Q: What does r2SCAN+rVV10 give for AgHg2InTe4 (I-42m)?
A: The cell volume per atom is 34.1 Å³ per atom.

Task: estimate the r2SCAN result for CaCdTe2 (P4/mmm).
Answer: ρ 5.546 g/cm^3, average nearest-neighbor distance 3.119 Å, lattice parameter a 4.411 Å, lattice parameter c 6.274 Å and ⟨d_NN⟩ (Cd site, 6-fold coordination) 3.125 Å

Q: What does PBEsol give for Fe3Ge (Pm-3m) (+0.8% biaxial strain in the (001) plane) (remark: without LO-TO splitting)?
A: The highest phonon wavenumber at q = 0 (without LO–TO splitting) is 285 cm-1.

Q: What does r2SCAN+rVV10 give for CeCs3S6U2 (C2/m)?
A: The E(VB) − E(VB−1) in the spin channel of the valence-band maximum is 0.00 eV.

Task: estimate the PET-OMat-S (machine-learned potential) result for AgCu2Pt (P2/m) (1 + 1 superlattice).
Answer: cell volume per atom 14.4 Å³ per atom

Q: What does LDA give for AgHg2Sb (Amm2) (remark: doubtful: it includes the strain energy of another functional's geometry)?
A: The ΔH_f is 0.24 eV atom⁻¹.

Task: estimate the GW (G0W0@HSE06) result for ordered Mg0.2Hg0.8Te (I-4) (start: HSE06).
Answer: calculated band gap 0.77 eV

Q: What does PBEsol give for CsCl-type AlIr (at 8 GPa)?
A: The density of states within about 0.2 eV of the Fermi energy is 0.275 states/eV per atom and the average electron speed at the Fermi level is 4.480 10⁵ m/s.

Q: What does r2SCAN + SOC give for CoZnZr2 (P4/mmm)?
A: The orbital magnetic moment of cobalt with spins along c is 0.052 Bohr magnetons and the cobalt orbital moment m_orb for S ∥ a is 0.055 Bohr magnetons.

Q: What does r2SCAN give for AuCu on AlN(0001)?
A: The interface energy is 1.81 J m-2.

Task: estimate the r2SCAN+rVV10 with HSE06 band edges result for V_Mg in alpha-magnesium bismuthide (site 1a at 0 0 0, in the growth that favours it most).
Answer: defect formation energy at the valence band maximum (q = 0) 0.67 eV, defect formation energy at the valence band maximum (q = -1) 0.67 eV and defect formation energy at the valence band maximum (q = -2) 0.68 eV

Task: estimate the r2SCAN+rVV10 shifted to the HSE06 gap result for Ac2BiK3S6 (C2/m).
Answer: refractive index in the long-wavelength limit 2.27, ε_∞ 5.15, refractive index at a wavelength of 589 nm 2.40, optical anisotropy Δn in the long-wavelength limit 0.129, birefringence (λ = 589 nm) 0.163 and Abbe number 13

Task: estimate the r2SCAN result for sodium thioarsenate (Na3AsS4) (P-42_1c).
Answer: electron effective mass m* 0.66 mₑ

Task: estimate the r2SCAN+rVV10 result for Cs3HfS8Y3 (R-3m).
Answer: nearest-neighbour Hf–S distance 2.59 Å, nearest-neighbour Y–S distance 2.72 Å and nearest-neighbour Cs–S distance 3.45 Å

Task: estimate the r2SCAN result for InRh2Ta (P4/mmm) (remark: metallic, and in good metals electrons carry most of the heat).
Answer: ratio of bulk to shear moduli (K/G) 2.54, longitudinal sound velocity 4.81 km s⁻¹, transverse acoustic velocity 2.44 km s⁻¹, average sound velocity 2.74 km s⁻¹, Debye temperature 323 K and lower limit of lattice thermal conductivity 0.85 W/(m·K)

Task: estimate the r2SCAN result for Dy at infinite dilution in N6Ta5 (P6_3/mcm).
Answer: Dy solution enthalpy -3.14 eV, solution energy of Dy referenced to its chemical potential at saturation 0.48 eV and change in supercell volume due to one Dy atom 6.4 Å^3